Calculated properties

formula & symmetry & system & theory & remark & result \\
\hline
CoTiF$_{6}$ & R$\bar{3}$ & - & r2SCAN+U & - & average on-site force constant of Co 200 N/m; average on-site force constant of Ti 487 N/m; average on-site force constant of F 134 N/m \\
B substituting for Si at the C54-TiSi$_{2}$(010)/Si(001) interface & - & impurity sheet density 1.35×10¹⁴ cm⁻² & DFT-HSE06 & another sort of site lies lower; an idealized interface; the same calculation in r2SCAN failed its lab check & n-SBH shift relative to the undoped interface 0.24 eV \\
Zr$_{3}$Sn$_{4}$Sb$_{2}$ & C222 & - & DFT-r2SCAN & - & elastic shear modulus 65 GPa; modulus of elasticity in tension 159 GPa \\
BaSn$_{5}$ & P6/mmm & - & PBE0 & - & V/N 29.7 Å3/atom \\
PbSi4C2Ge3 & Imm2 & - & DFT-r2SCAN & - & V/N 18.0 Å3/atom \\
TiFe$_{6}$Al$_{6}$ & Immm & - & DFT-r2SCAN & - & distance between nearest iron atoms 2.44 Å; Fe–Al nearest-neighbor distance 2.51 Å; Ti–Al nearest-neighbor distance 2.76 Å \\
LaAgBi$_{10}$Ta$_{4}$O$_{28}$ & P1 & - & DFT-r2SCAN & - & compression modulus 103 GPa \\
CaAg$_{2}$TiS$_{4}$ & I$\bar{4}$2m & - & DFT-r2SCAN & - & electron effective mass in the ab plane 1.5 m0; m$_{e}$* along c 0.69 m0 \\
Ca$_{5}$Au$_{4}$Ge(110) surface & P4/mmm & 7.5 Å slab & DFT-HSE06 & - & density of electronic states g(E) within roughly 0.2 eV on either side of the Fermi level 0.429 states/eV per atom \\
YOF & R-3m & Si migration by the interstitial mechanism, rhombohedral, charge 0 & DFT-HSE06 & In r2SCAN a form with the displaced host atom further from the guest, or the host further rearranged, lies up to 0.4 eV below the lowest compact form; In r2SCAN the search met a form with two or more host atoms on other elements' sites, 1.7 eV under the path's top & E$_{mig}$ within the (0 0 1) plane 0.98 eV \\
Hf$_{2}$Zn$_{2}$In & Cmmm & - & DFT-r2SCAN & - & ε″ (interband, 0.5 eV) 29; ε″ (interband, 0.75 eV) 25; ε″ (interband, 1 eV) 29; ε″ (interband, 1.25 eV) 28; ε″ (interband, 1.5 eV) 27; ε″ (interband, 2 eV) 21 \\
Na$_{2}$PmErTe$_{4}$ & P2/m & - & r2SCAN+rVV10 & - & conduction-band effective mass 0.47 m0 \\